Computed values

SrSnI4 [C2/m] by r2SCAN+rVV10 -> me*[010] 0.22 mₑ, effective mass of electrons at an angle of 12° to the normal of the ab plane 0.70 mₑ, electron effective mass at 12° from the a axis 1.6 mₑ
Mg2AlPaS6 [R3] by DFT (r2SCAN) -> ab-plane effective electron mass 3.9 mₑ, electron effective mass along the c axis 2.3 mₑ
CsCu2F5 [P21/c] by DFT (r2SCAN) -> electron effective mass at 5° from the a axis 9.6 mₑ, me*[010] 11 mₑ
K2TlUCl8 [P2/m] by r2SCAN+U -> electron mass 2° off the [101] direction 6.6 mₑ
CsLiSnS2 [C2/m] by r2SCAN+rVV10 -> me*[010] 0.20 mₑ, electron effective mass at 11° from the a axis 0.90 mₑ, effective mass of electrons at an angle of 11° to the normal of the ab plane 1.8 mₑ
MgBr2 [P-3m1] by r2SCAN+rVV10 -> ab-plane effective electron mass 0.28 mₑ, electron effective mass along the c axis 0.34 mₑ
LiGeSbO5 [C2/c] by DFT (r2SCAN) -> effective mass of electrons at an angle of 8° to the normal of the ab plane 0.39 mₑ, me*[010] 0.40 mₑ, electron effective mass at 8° from the a axis 0.48 mₑ
NaBaInS3 [Cmcm] by r2SCAN+rVV10 -> effective mass of electrons along the crystallographic a axis 0.22 mₑ, me*[010] 0.82 mₑ, electron effective mass along the c axis 1.1 mₑ
C14H14N4O4 [P-1] by r2SCAN+rVV10 -> electron effective mass at 2° from the a axis 1.9 mₑ, conduction-band effective mass at 8° to the b direction 23 mₑ
K5La4Si4O16F [I-4] by DFT (r2SCAN) -> electron effective mass along the c axis 32 mₑ
Ca3EuN2I2 [Pm] by DFT (r2SCAN) -> electron effective mass at 18° from the a axis 0.55 mₑ, me*[010] 0.65 mₑ, effective mass of electrons at an angle of 18° to the normal of the ab plane 0.92 mₑ
NaSr2BiS4 [Imma] by r2SCAN+rVV10 -> effective mass of electrons along the crystallographic a axis 0.19 mₑ, me*[010] 0.57 mₑ, electron effective mass along the c axis 1.9 mₑ
Bi2ZnF12 [P-1] by r2SCAN+rVV10 -> electron effective mass m* along a direction tilted 9° from the reciprocal axis b* 0.79 mₑ, electron mass 10° off the [10−1] direction 0.84 mₑ, electron effective mass at 24° from the a axis 0.87 mₑ
Au2SnF8 [P-1] by r2SCAN+rVV10 -> electron effective mass m* along a direction tilted 42° from the reciprocal axis b* 1.9 mₑ, electron effective mass at 29° from the a axis 9.5 mₑ, conduction-band effective mass at 34° to the b direction 47 mₑ
Ho2SiO5 [P21/c] by DFT (r2SCAN) -> electron mass 10° off the [101] direction 0.62 mₑ, electron mass 8° off the [10−1] direction 0.72 mₑ, me*[010] 0.79 mₑ
Na2In2ZrS6 [C2/m] by DFT (r2SCAN) -> effective mass of electrons along the crystallographic a axis 0.36 mₑ, me*[010] 0.50 mₑ